Simulation summary

We ran r2SCAN+U+rVV10 on Rb2MoOBr5 (space group I4mm) and found that its modulus of the molybdenum nuclear quadrupole coupling e²Qq/h is 1.93 MHz, its highest zero-field quadrupole resonance frequency of the Mo nuclei is 0.580 MHz, its zz component of the O electric-field-gradient tensor in its principal axis system is -5.32 ×10²¹ V/m², its EFG asymmetry parameter η at the O site is 0.00, its modulus of the oxygen nuclear quadrupole coupling e²Qq/h is 3.29 MHz and its highest zero-field quadrupole resonance frequency of the O nuclei is 0.988 MHz.